DFT results

## ZrNi4Zn8 (I4/mmm)
DFT (r2SCAN) results
shear modulus: 63.2 GPa
Young's modulus: 164 GPa
Poisson ratio: 0.30
density: 8.16 g/cm³
hydrostatic bulk modulus: 138 GPa
universal anisotropy index: 0.64

## PdGaO2 (P63/mmc)
DFT (r2SCAN) results
shear modulus: 79.8 GPa
Young's modulus: 210 GPa
Poisson ratio: 0.32
density: 7.66 g/cm³
hydrostatic bulk modulus: 183 GPa
universal anisotropy index: 1.8